{"formula": "B20 RuGe", "sg": "P213, cubic", "case": "-1% [111] uniaxial strain", "xc": "r²SCAN", "cell volume per atom [Å³ per atom]": 14.2}
{"formula": "Ni5Pt6Ga", "sg": "Cmmm, orthorhombic", "xc": "r²SCAN", "cell volume per atom [Å³ per atom]": 13.3}
{"formula": "ordered Mg0.8Zn0.2S0.2Te0.4Se0.4", "sg": "P1, triclinic", "xc": "r²SCAN", "cell volume per atom [Å³ per atom]": 27.3}
{"formula": "K2SrF4", "sg": "Pbam, orthorhombic", "xc": "r²SCAN", "cell volume per atom [Å³ per atom]": 18.9}
{"formula": "TiAl", "sg": "R-3m", "xc": "r²SCAN", "cell volume per atom [Å³ per atom]": 16.1}
{"formula": "V2CoB2", "sg": "P4/mbm, tetragonal", "xc": "r²SCAN", "cell volume per atom [Å³ per atom]": 9.3}
{"formula": "YInN2", "sg": "I41/amd, tetragonal", "xc": "r²SCAN", "cell volume per atom [Å³ per atom]": 13.7}
{"formula": "LaIrGe3", "sg": "I4mm, tetragonal", "xc": "N12", "cell volume per atom [Å³ per atom]": 19.2}
{"formula": "Hf3Si", "sg": "I4/mmm, tetragonal", "xc": "N12", "cell volume per atom [Å³ per atom]": 18.9}
{"formula": "K3ScBr6", "sg": "P21/c, monoclinic", "xc": "r²SCAN+rVV10", "cell volume per atom [Å³ per atom]": 32.9}
{"formula": "HfSe2 (hafnium(IV) selenide)", "sg": "R-3m, rhombohedral", "case": "at 2 gigapascals", "xc": "DFT-LDA", "cell volume per atom [Å³ per atom]": 22.8}
{"formula": "GeSi9C2", "sg": "P3m1", "xc": "r²SCAN+rVV10", "cell volume per atom [Å³ per atom]": 18.0}
{"formula": "Ru4PtNi", "sg": "Cmmm, orthorhombic", "xc": "HSE", "cell volume per atom [Å³ per atom]": 13.2}
{"formula": "CaMg2P2O8", "sg": "P-3, trigonal", "xc": "MACE-MPA-0 (machine-learned potential)", "cell volume per atom [Å³ per atom]": 13.8}
{"formula": "WIr7", "sg": "Fm-3m, cubic", "xc": "BEEF-vdW", "cell volume per atom [Å³ per atom]": 14.8}
{"formula": "NbPt2Be", "sg": "P4/mmm, tetragonal", "xc": "r²SCAN", "cell volume per atom [Å³ per atom]": 13.7}
{"formula": "Ca2Hf3O8", "sg": "C2/m, monoclinic", "xc": "r²SCAN", "cell volume per atom [Å³ per atom]": 14.1}
{"formula": "Ni6AlSi", "sg": "P4/mmm, tetragonal", "xc": "r²SCAN", "cell volume per atom [Å³ per atom]": 10.7}
{"formula": "CaCuAuSn2", "sg": "P2/c, monoclinic", "case": "superlattice with a 2 + 2 repeat", "xc": "HSE", "cell volume per atom [Å³ per atom]": 23.1}
{"formula": "ordered Cd0.875Hg0.125O", "sg": "Cmmm, orthorhombic", "xc": "SevenNet-l3i5+D3(BJ) (machine-learned potential)", "cell volume per atom [Å³ per atom]": 13.5}
{"formula": "Pd3Ga", "sg": "P63/mmc, hexagonal", "xc": "r²SCAN-L", "cell volume per atom [Å³ per atom]": 15.0}
{"formula": "SrAlNbO5", "sg": "C2/c, monoclinic", "xc": "SevenNet-0 (machine-learned potential)", "cell volume per atom [Å³ per atom]": 13.8}
{"formula": "Hf2Co3CuAl2", "sg": "P3m1, trigonal", "xc": "r²SCAN", "cell volume per atom [Å³ per atom]": 14.6}
{"formula": "RbKPdBr4", "sg": "Pmmm", "xc": "GGA-PBEsol", "cell volume per atom [Å³ per atom]": 34.7}